Computed values

| compound | space group | theory | wavenumber of the most intense infrared band [cm-1] | intensity of the strongest infrared line [km/mol] | sum of IR intensities [km/mol] | highest polar longitudinal optical phonon frequency [cm-1] |
|---|---|---|---|---|---|---|
| VCu2AgSe4 | P-42m | r²SCAN | 340 | 141 | 252 | 344 |